DFT results

Within r2SCAN + spin-orbit coupling, CoZr3S6 (space group R-3) is found to have an orbital moments (spins along c, Co) of 0.081 μB and an orbital moments (spins along a, Co) of 0.067 μB. Within r2SCAN + spin-orbit coupling, AlFe4Ta (space group F-43m, No. 216) is found to have an orbital moments (spins along a, Ta) of -0.044 μB and an orbital moments (spins along a, Fe) of 0.050 μB.